Compound, Space group, Theory, Result
USnF6, P2/c, r2SCAN+rVV10, magnitude of the U spin magnetic moment with spin-orbit coupling 1.56 Bohr magnetons; net spin moment μS from a spin-orbit calculation 1.88 μB per formula unit
Re₂GdBa₃O₉, P6₃/mmc, DFT (r2SCAN), magnitude of the Gd spin magnetic moment with spin-orbit coupling 6.77 Bohr magnetons; magnitude of the Re spin magnetic moment with spin-orbit coupling 0.73 Bohr magnetons
Ti₃NiBi₂Pb₂O₁₂, P1, r2SCAN+U, magnitude of the Ni spin magnetic moment with spin-orbit coupling 1.67 Bohr magnetons
PuSrKO₄, Cm, DFT (r2SCAN), magnitude of the Pu spin magnetic moment with spin-orbit coupling 2.51 Bohr magnetons
PuCuKTeS₂, P2₁/m, r2SCAN+rVV10, magnitude of the Pu spin magnetic moment with spin-orbit coupling 4.10 Bohr magnetons
VNi4Pt3, I4/mmm, DFT (r2SCAN), magnitude of the V spin magnetic moment with spin-orbit coupling 0.95 Bohr magnetons; magnitude of the Ni spin magnetic moment with spin-orbit coupling 0.28 Bohr magnetons; net spin moment μS from a spin-orbit calculation 0.27 μB per formula unit
BiInTi, Fddd, DFT (r2SCAN), magnitude of the Ti spin magnetic moment with spin-orbit coupling 0.39 Bohr magnetons
U₂AgTl₂Se₆, C2/m, r2SCAN+rVV10, magnitude of the U spin magnetic moment with spin-orbit coupling 1.55 Bohr magnetons